r2SCAN+rVV10 predicts that R-3m RbSmO2 (0001) covered by P21/m Ir4Si5 (100) has a shortest interatomic distance across the interface of 3.44 angstrom and a dipole-induced potential shift at the interface of 3.05 eV. r2SCAN+rVV10 predicts that P-42m AgIn5Se8 (001) covered by Pm-3m Ti3AlC (100) has a shortest interatomic distance across the interface of 2.58 angstrom and a dipole-induced potential shift at the interface of -0.97 eV. r2SCAN+rVV10 predicts that I4/mmm TiAl3(101) on R3m InSe(0001) has a shortest interatomic distance across the interface of 2.39 angstrom and a dipole-induced potential shift at the interface of -0.71 eV. r2SCAN+rVV10 gives Fm-3m lead selenide (100) covered by Pnma nickel monosilicide (111) a shortest interatomic distance across the interface of 2.31 angstrom and a dipole-induced potential shift at the interface of 0.403 eV. r2SCAN+rVV10 predicts that F-43m aluminum antimonide (111)B covered by P63/mmc Ti2AlN (0001), fit 2 has a shortest interatomic distance across the interface of 2.67 angstrom and a dipole-induced potential shift at the interface of -0.309 eV. r2SCAN+rVV10 predicts that R-3m antimony telluride (0001) covered by P-3m1 platinum diselenide (0001) has a shortest interatomic distance across the interface of 3.51 angstrom and a dipole-induced potential shift at the interface of 0.24 eV. r2SCAN+rVV10 predicts that Pnma lanthanum rhodate (100) covered by Fm-3m platinum (110) has a shortest interatomic distance across the interface of 1.96 angstrom and a dipole-induced potential shift at the interface of 0.858 eV. r2SCAN+rVV10 predicts that P-43n silver phosphate (100) covered by Pm-3m ScRh3 (100) has a shortest interatomic distance across the interface of 2.05 angstrom and a dipole-induced potential shift at the interface of -0.540 eV. r2SCAN+rVV10 predicts that Cm AlGa3N4 (010) [wurtzite (11-20)] covered by P63/mmc rhenium (10-11) has a shortest interatomic distance across the interface of 1.93 angstrom and a dipole-induced potential shift at the interface of 0.783 eV. r2SCAN+rVV10 predicts that I-42m Cu2CdSiTe4 (110) covered by Fm-3m nickel (110) has a shortest interatomic distance across the interface of 2.22 angstrom and a dipole-induced potential shift at the interface of -0.598 eV. r2SCAN+rVV10 gives Fm-3m TiN(100) on Fm-3m NaCl(100) a shortest interatomic distance across the interface of 2.97 angstrom and a dipole-induced potential shift at the interface of 0.171 eV. r2SCAN+rVV10 gives Fm-3m zirconia (111) covered by P63/mmc magnesium (0001) a shortest interatomic distance across the interface of 2.11 angstrom and a dipole-induced potential shift at the interface of 0.258 eV.